Calculations on Nb8Ru3Zn (space group P4/mmm, no. 123) with DFT-PBEsol yield a volume of the conventional unit cell (Z = 1) of 194.6 Å³.
Calculations on BiGaO3 (space group R32) with DFT-PBEsol yield a volume of the conventional unit cell (hexagonal axes) of 386.0 Å³ and a number of formula units Z of 6.
Calculations on Ba2PCl (space group R-3m) with DFT-PBE yield a volume of the conventional unit cell (hexagonal axes) of 431.4 Å³ and a number of atoms in the cell of 12.
With TM, we obtain for IrPTe (space group Pmn21, no. 31) a volume of the conventional unit cell of 113.3 Å³ and a number of formula units Z of 2.
With MACE-MPA-0 (machine-learned potential), we obtain for BaSiN2 (space group I-42d, no. 122) a volume of the conventional unit cell of 234.4 Å³ and a number of atoms in the cell of 16.
Calculations on LaZnGe2 (space group P21/m, no. 11) with DFT (r2SCAN) yield a volume of the conventional unit cell of 172.6 Å³ and a number of formula units Z of 2.
Calculations on MgZn2Te3 (space group Cc, no. 9) with DFT (r2SCAN) yield a volume of the conventional unit cell of 726.2 Å³ and a number of formula units Z of 4.
With DFT (r2SCAN), we obtain for CdSn2As2 (space group R-3m, no. 166) a volume of the conventional unit cell (hexagonal axes) of 370.0 Å³, a number of formula units Z of 3 and a volume per atom of 24.67 Å³.